Computed values

Compound; Space group; Theory; Remark; Result
Al8Si; I4/mmm; r2SCAN+rVV10; -; conventional cell volume (18 atoms) 280.2 Å³
ZrTi5W2Zn4; I4/mmm; DFT (r2SCAN); -; "volume of the conventional unit cell (24 atoms) 387.4 Å³; volume per atom 16.14 Å³"
NaCaMgCrSi4O12; C2; r2SCAN+U; -; volume of the unit cell (Z = 2) 429.6 Å³
SiS2; P-3c1; r2SCAN+D4; -; unit-cell volume (42 atoms) 802.2 Å³
Nb3V2N5; C2/m; PET-OMat-S (machine-learned potential); not the ground state; conventional cell volume (20 atoms) 204.6 Å³
TlPb7Cl15; R3m; r2SCAN+rVV10; -; "volume of the unit cell (hexagonal axes) 2064 Å³; number of formula units Z 3; volume per atom 29.91 Å³"
Sc5ZrN4; C2/m; r2SCAN+rVV10; -; "cell volume 280.6 Å³; number of atoms in the cell 20"
K8Pb3ZnCl16; C2/m; r2SCAN+rVV10; -; "volume of the unit cell 1645 Å³; number of atoms in the cell 56; volume per atom 29.38 Å³"